DFT results

Compound, Space group, System, Method, Volume [Å³/atom]
Y2Hf2N3, #12, -, r²SCAN, 15.1
Sn2RuSe6, #12, -, r²SCAN+rVV10, 23.2
Ca3S2Se, #164, (10-10)-plane biaxial strain: -3.6%, GGA-PBEsol, 22.2
PbMgF4, #36, -, r²SCAN, 13.5